Simulation summary

## BaZn₃Si (space group R3m)
PBEsol+SOC results
near-Fermi-level density of states (DOS, window half-width ≈ 0.2 eV): 0.471 states/eV per atom

## Li₃Ga (space group Fm3̄m)
DFT-PBEsol results
near-Fermi-level density of states (DOS, window half-width ≈ 0.2 eV): 0.393 states/eV per atom
average vF: 8.137 10⁵ m/s